DFT results

r2SCAN meta-GGA predicts that orthorhombic Al1 Mg5 Y6 (No. 65) has an energy above hull (E_hull) of 2 meV per atom, a cohesive energy per atom of 3.25 eV atom⁻¹, a N(EF) of 0.98 per eV per atom, an unenhanced Sommerfeld coefficient γ of 27.6 mJ/(mol K²) and a D_calc of 3.51 g/cm3.